PBEsol, harmonic predicts that NaCuO$_2$ (sodium cuprate(III)) (Cmcm, no. 63) has a ratio of upper to lower edge frequency of the lowest phonon band gap (PBEsol, 1 if no gap) of 1.32, a zero-point vibrational energy calculated with PBEsol of 61.0 meV per atom and a S$_{vib}$ (298 K, PBEsol) of 89.6 J/(mol K).
Experiment gives Ca3MgSi2O8 (P21/c) a heat capacity of 60.3 cal/(mol K) (298 K). a learned potential, quasi-harmonic to first order, at constant pressure, on a structure that the potential relaxed and DFT didn't predicts that merwinite (tricalcium magnesium disilicate) (Ca3MgSi2O8) has a molar heat capacity C$_p$ at 300 K using a machine-learning force field of 251 J/(mol K).